With HSE, we obtain for strontium zirconium oxide (space group R-3c) a volume of the conventional unit cell (hexagonal axes, Z = 6) of 416.8 Å³. With LAK, we obtain for Y2InO (space group R-3m) a volume of the conventional unit cell (hexagonal axes, 12 atoms) of 258.8 Å³. Calculations on TlInP2Se6 (space group P-1) with r2SCAN+D3 (remark: D3 may have made this false) yield a unit cell volume (20 atoms) of 535.6 Å³ and a volume per atom of 26.78 Å³. With r2SCAN+rVV10, we obtain for Ag6Au5 (space group C2/m) a volume of the unit cell of 389.6 Å³, a number of atoms in the cell of 22 and a volume per atom of 17.71 Å³. With GGA-PBEsol, we obtain for In4BSb5 (space group Imm2) a unit cell volume of 611.7 Å³ and a number of atoms in the cell of 20. With r²SCAN, we obtain for Sr2InTaO6 (space group Fm-3m) a unit cell volume (Z = 4) of 546.0 Å³ and a volume per atom of 13.65 Å³. With GGA-PBE, we obtain for RbAg3Se2 (space group C2/m) a unit cell volume of 621.4 Å³ and a number of formula units Z of 4. Calculations on ZrTiFeAl3 (space group R3m) with rMS-RPBEl yield a volume of the conventional unit cell (hexagonal axes) of 291.1 Å³, a number of atoms in the cell of 18 and a volume per atom of 16.17 Å³. Calculations on manganese dibromide (space group C2/m) with r2SCAN+U yield a cell volume of 493.6 Å³, a number of formula units Z of 6 and a volume per atom of 27.42 Å³. Calculations on SiO(SO4) (space group C2/c) with r²SCAN yield a cell volume V (28 atoms) of 282.5 Å³ and a volume per atom of 10.09 Å³. With GGA-PBE, we obtain for Ge5C3 (space group Pmm2) a cell volume V of 116.4 Å³ and a number of atoms in the cell of 8. Calculations on titania (space group P42/nmc) with GGA-PBE yield a cell volume V of 61.21 Å³ and a number of atoms in the cell of 6. Calculations on TiRuPtZn (space group F-43m) with MACE-MPA-0 (machine-learned potential) yield a cell volume V of 230.8 Å³, a number of atoms in the cell of 16 and a volume per atom of 14.42 Å³. Calculations on scandium disilicate (space group P21/m) with MACE-MPA-0+D3(BJ) (machine-learned potential) yield a volume of the conventional unit cell (Z = 2) of 249.6 Å³. With r²SCAN, we obtain for Ca2MnN3 (space group C2/c) a unit-cell volume of 643.7 Å³ and a number of atoms in the cell of 48. With rev-vdW-DF2, we obtain for Pb4CdSeTe4 (space group R3m) a unit cell volume (hexagonal axes, 30 atoms) of 997.3 Å³ and a volume per atom of 33.24 Å³. Calculations on V2Ni4Al3Ga3 (space group I4/mmm) with r²SCAN yield a conventional cell volume (24 atoms) of 300.0 Å³. Calculations on TlInSSe (space group R3m) with GGA-PBE yield a cell volume V (hexagonal axes, 12 atoms) of 322.9 Å³ and a volume per atom of 26.91 Å³. With DFT-LDA, we obtain for YTaCl8 (space group P2) a unit cell volume of 252.1 Å³ and a number of formula units Z of 1. With SG4, we obtain for Hf2Nb7 (space group C2/m) a unit cell volume (Z = 2) of 329.3 Å³. Calculations on La2Ru3CoAl4 (space group P-4m2) with PET-OMat-S (machine-learned potential) yield a unit-cell volume of 189.6 Å³ and a number of atoms in the cell of 10. Calculations on PuCoAl (space group Amm2) with r²SCAN yield a unit-cell volume of 314.6 Å³ and a number of formula units Z of 6. Calculations on Pt2Ni3 (space group I4/mmm) with r²SCAN yield a unit cell volume of 126.2 Å³, a number of formula units Z of 2 and a volume per atom of 12.62 Å³. Calculations on Na5Cl4Br (space group R-3m) with r²SCAN yield a volume of the conventional unit cell (hexagonal axes) of 674.9 Å³ and a number of atoms in the cell of 30. With r²SCAN, we obtain for BeH(BH4) (space group I-4) a volume of the unit cell of 539.8 Å³, a number of atoms in the cell of 56 and a volume per atom of 9.640 Å³. With GGA-PBE, we obtain for V2TaNbO8 (space group Immm) a unit cell volume (24 atoms) of 269.2 Å³ and a volume per atom of 11.22 Å³. With r²SCAN, we obtain for LiOsF6 (space group P312) a volume of the conventional unit cell of 95.59 Å³ and a number of formula units Z of 1. With r²SCAN, we obtain for Lu5Pt3 (space group P63/mcm) a unit cell volume of 352.8 Å³ and a number of atoms in the cell of 16. Calculations on WGaBr6 (space group F-43m) with SOGGA yield a volume of the unit cell (Z = 4) of 978.9 Å³. Calculations on Nb2Pt2S6TeSe (space group Cm) with r2SCAN+D3(BJ) yield a cell volume V of 484.5 Å³ and a number of atoms in the cell of 24. Calculations on YBiGa2O6 (space group R3) with GGA-PBE yield a cell volume V (hexagonal axes) of 363.6 Å³ and a number of atoms in the cell of 30. With PBE+U, we obtain for EuNiIn4 (space group P21/m) a conventional cell volume (Z = 2) of 284.6 Å³.